As incorporated on the P sublattice in orthorhombic CoPO4 (Pnma) (dopant: As, 25%) was studied in PBEsol (remark: not the ground state; doubtful: the moment doesn't fit the electron count, so bands are partly filled on this k-mesh), where its theoretical largest Eg near the Fermi energy equals 0.458 eV and its theoretical gap between the highest occupied and lowest unoccupied levels equals 0.000 eV.
Neutral antisite Ga on the Ti sublattice in monoclinic TiGaF5 (C2/c) (28-atom host supercell) was studied in DD-PBE0 (remark: doubtful), where its theoretical largest Eg near the Fermi energy equals 3.526 eV.
Within HSE06, Mg incorporated on the In sublattice in tetragonal ordered InP0.25As0.25Sb0.5 (I-42m) (site fraction 1/16) is found to have a theoretical largest Eg near the Fermi energy of 0.279 eV and a theoretical gap between the highest occupied and lowest unoccupied levels of 0.000 eV.
Within DD-RSH-CAM, NaSrGaF6 (P312) is found to have a theoretical largest Eg near the Fermi energy of 13.36 eV and a theoretical gap between the highest occupied and lowest unoccupied levels of 13.36 eV.
Be2HgZnTe4 (P3m1) was studied in HSE06, where its theoretical largest Eg near the Fermi energy equals 1.526 eV and its theoretical gap between the highest occupied and lowest unoccupied levels equals 1.526 eV.
orthorhombic ordered W0.25Mo0.75Se1.5Te0.5 (Imm2) was studied in HSE06, where its theoretical largest Eg near the Fermi energy equals 1.084 eV and its theoretical gap between the highest occupied and lowest unoccupied levels equals 1.084 eV.
Within HSE06, rhombohedral In2GaAl4As7 (R3m) is found to have a theoretical largest Eg near the Fermi energy of 1.345 eV and a theoretical gap between the highest occupied and lowest unoccupied levels of 1.345 eV.
monoclinic ordered Sn0.5Ge0.5S0.5Se1.5 (C2/m) was studied in HSE06+D3(BJ), where its theoretical largest Eg near the Fermi energy equals 0.709 eV and its theoretical gap between the highest occupied and lowest unoccupied levels equals 0.709 eV.
Sr substituting for Y (site 2 of 2) in YPS (Pnma) (1 in 16) was studied in r2SCAN, where its theoretical largest Eg near the Fermi energy equals 0.244 eV and its theoretical gap between the highest occupied and lowest unoccupied levels equals 0.000 eV.
Within r2SCAN+rVV10, Sn incorporated on the Ca sublattice in rhombohedral CaMnF6 (R-3) (site fraction 1/4) is found to have a theoretical largest Eg near the Fermi energy of 1.800 eV and a theoretical gap between the highest occupied and lowest unoccupied levels of 0.000 eV.
As incorporated on the S sublattice (site 3 of 3) in trigonal ordered Mg0.5Cd0.5S0.5Se0.5 (P3m1) (site fraction 1/9) was studied in HSE12, where its theoretical largest Eg near the Fermi energy equals 1.371 eV, its theoretical gap between the highest occupied and lowest unoccupied levels equals 1.371 eV, its total spin magnetic moment of the cell equals 1 Bohr magnetons and its largest local magnetic moment (spin contribution) equals 0.407 Bohr magnetons.
Within r2SCAN+D3(BJ), Pd incorporated on the Al sublattice in calcium titanate-type MgAl2O4 (site fraction 1/12) is found to have a theoretical largest Eg near the Fermi energy of 2.950 eV and a theoretical gap between the highest occupied and lowest unoccupied levels of 0.846 eV.